1. baddeleyite (ZrO₂), pair made of an interstitial F atom and a Cl-on-O substitution: HSE06 (2+/0) charge transition level above the VBM 1.47 eV, (2+/0) charge transition level below the CBM 3.74 eV, (0/1-) charge transition level above the VBM 4.98 eV, (0/1-) charge transition level below the CBM 0.23 eV
2. trigonal AcPdTaO₆ (space group P3̄1c): r2SCAN volume per atom 14 Å³/atom